Simulation summary

With DFT-r2SCAN, we obtain for MgVSn4 in I4/mcm a mean Bader basin volume V_Bader of Mg of 6.6 Å3, a mean Bader basin volume V_Bader of V of 14.8 Å3 and a mean Bader basin volume V_Bader of Sn of 29.2 Å3.

Calculations on the monoclinic diarsenic triselenide (021) surface (top layer a half-occupied layer of Se, then 2 As (out of As3Se2), Se (out of AsSe), AsSe (out of As2Se), Se, Se, As, a half-occupied layer of Se and 2 Se) with r2SCAN+rVV10 yield a vacuum work function of 4.98 eV.

With DFT-r2SCAN, we obtain for YAu3F12 in R-3c a mean Bader basin volume V_Bader of Y of 11.6 Å3, a mean Bader basin volume V_Bader of Au of 19.0 Å3 and a mean Bader basin volume V_Bader of F of 13.8 Å3.

With r2SCAN+U, we obtain for orthorhombic LaYTi2O6 in Pmc2_1 a bulk-to-shear modulus ratio of 2.61, a speed of longitudinal sound waves of 6.84 km s⁻¹, a transverse speed of sound of 3.45 km s⁻¹, a mean acoustic wave velocity of 3.86 km s⁻¹, a θ_Debye of 500 K and a κL,min of 1.4 W/(m·K).

Calculations on cubic Mg3ZnPo4 in P-43m with r2SCAN+rVV10 yield a calculated minimum direct energy gap of 1.24 eV and a calculated Eg^SOC of 0.51 eV.

Calculations on Ca2Zr7O16 in R-3 with DFT-r2SCAN yield an elastic constant C15 of 21.5 GPa.

With rev-vdW-DF2, we obtain for tetragonal Zr2AgAl2 in P4/mbm a calculated VBM–CBM gap of 0.00 eV.

Calculations on monoclinic Ca2B2O5 (dicalcium diborate) in P2_1/c with DFT-r2SCAN yield a Fröhlich α (electrons) of 2.49, an Eb (electron polaron) of 170 meV, a polaronic electron mass of 0.88 mₑ and an effective LO phonon energy ħω_LO of 66 meV.